First-principles data

DFT (r2SCAN) run on Ti6NbPd5 [Immm] finished: field gradient Vzz (Nb) = -1.58 ×10²¹ V/m², field gradient's asymmetry (Nb) = 0.38, quadrupole coupling size (Nb) = 12.2 MHz, highest NQR line (Nb) = 2.01 MHz